Q: What does r2SCAN+rVV10 give for a neutral C vacancy in C10H12Cl2CuN4O2 (space group P-1) (site 2i at 0.08 0.16 0.7, C-rich)?
A: The unrelaxed E_form is 7.55 eV and the ΔM_tot is 0.0 Bohr magnetons.

Q: What does derived from DFT (r2SCAN) give for PtS (space group P42/mmc)?
A: The band gap of the r2SCAN starting point for G0W0 is 0.85 eV.